First-principles data

Compound & Symmetry & Functional & VB1–VB2 splitting [eV] \\
\hline
rhombohedral Ba2Sr(AsO4)2 & R-3m & r2SCAN & 0.00 \\
orthorhombic cadmium protactinium neptunium oxide (Cd2PaNpO8) & Cmmm & r2SCAN & 0.15 \\